First-principles data

orthorhombic FeGeS2 (Pnma) | r2SCAN+rVV10 | density 3.97 g/cm³ | energy above competing phases 150 meV/atom | cohesive energy 4.07 eV/atom
orthorhombic KSi2N3 (Cmc21) | r²SCAN | density 3.40 g/cm³ | energy above competing phases 21 meV/atom | cohesive energy 5.21 eV/atom
trigonal CaLaIr (P3m1) | r²SCAN | density 6.177 g/cm³ | mean distance to the nearest neighbour 2.821 Å | lattice constant a 4.167 Å | lattice constant c 6.635 Å | mean distance from the Ca site to its 3 nearest neighbours 2.894 Å
tetragonal SrLu2H4O2 (I4/mmm) | r²SCAN | density 6.58 g/cm³ | energy above competing phases 78 meV/atom | cohesive energy 4.62 eV/atom